First-principles data

Hf4PtPd (space group P4/mmm, no. 123); WC; electronic DOS in a window of about ±0.4 eV centered on the Fermi energy: 0.619 states/eV per atom
Y2Zn4GaAl3 (space group P-4m2, no. 115), neutral native Y interstitial, 30-site supercell; MVS; electronic DOS in a window of about ±0.4 eV centered on the Fermi energy: 0.270 states/eV per atom
Mg3CdIr4Rh4Al4 (space group P-43m, no. 215); r2SCAN (remark: doubtful); electronic DOS in a window of about ±0.4 eV centered on the Fermi energy: 0.315 states/eV per atom
Ba2IrCuO6 (space group I4/m); r2SCAN (remark: not the ground state; doubtful: two programs disagree under PBEsol); electronic DOS in a window of about ±0.4 eV centered on the Fermi energy: 0.313 states/eV per atom; DOS spin polarization near E_F: 50.96 %
L12 TaCo3, Sb-on-Co substitution, sublattice concentration 1/24; LDA; electronic DOS in a window of about ±0.4 eV centered on the Fermi energy: 0.980 states/eV per atom
ScZrCo2 (space group Cmmm, no. 65); r2SCAN; electronic DOS in a window of about ±0.4 eV centered on the Fermi energy: 0.418 states/eV per atom; DOS spin polarization near E_F: 46.02 %; highest Γ-point phonon frequency of the simulation cell: 277.1 cm-1; largest atomic spin magnetic moment: 1.276 μ_B
Ba2IrO6 (space group Fm-3m), neutral Ba vacancy, 72-atom cell; r2SCAN+SOC; electronic DOS in a window of about ±0.4 eV centered on the Fermi energy: 0.497 states/eV per atom
Ge2Si5C (space group P3m1, no. 156), Ga-on-Si substitution (site 3 of 5), with 5% gallium; GFN1-xTB (tight binding); electronic DOS in a window of about ±0.4 eV centered on the Fermi energy: 0.197 states/eV per atom
TiMnAu4 (space group Cmmm); r2SCAN+rVV10; electronic DOS in a window of about ±0.4 eV centered on the Fermi energy: 0.373 states/eV per atom; DOS spin polarization near E_F: 19.64 %; largest atomic spin magnetic moment: 4.324 μ_B; energy of mixing ΔE_mix (reference states: MnAu2 and TiAu2, both in space group I4/mmm): -8.281 meV/atom
FeAl5 (space group I4/mcm), In substituting for Al (2-fold site), 1 in 40; MVS; electronic DOS in a window of about ±0.4 eV centered on the Fermi energy: 0.553 states/eV per atom
PtAg3 (space group Pm-3m, no. 221); AM05; electronic DOS in a window of about ±0.4 eV centered on the Fermi energy: 0.323 states/eV per atom
YTiB4 (space group Pmmm, no. 47), superlattice period 1 + 1; PBEsol+SOC; electronic DOS in a window of about ±0.4 eV centered on the Fermi energy: 0.240 states/eV per atom